DFT results

Calculations on BeSnP2 (I-42d) (temperature: 300, grain: 20, mass of: Be, mass: 118.7) with Boltzmann equation in PET-MAD, on a structure that the potential relaxed and DFT didn't, with Be's mass set to 118.7 yield an average lattice thermal conductivity at 300 K for a grain size of 20 nm (BTE, machine-learning potential, atomic mass of one element changed) of 5.66 W/m·K.